DFT results

When Cu7GeZn4 [P1] is calculated with r2SCAN meta-GGA, the unit-cell volume (Z = 1) is 149.2 Å³ and the volume per atom is 12.43 Å³. When sodium carbide [P-62m] is calculated with DFT-LDA, the unit cell volume is 181.3 Å³ and the number of atoms in the cell is 12.